rigid-ion Morse (force field) predicts that SrZnO2 (Pnma) has a cell volume V (16 atoms) of 222.8 Å³ and a volume per atom of 13.93 Å³.
SCAN gives trigonal Si3GeSn2 (#156) a unit cell volume (Z = 1) of 148.7 Å³.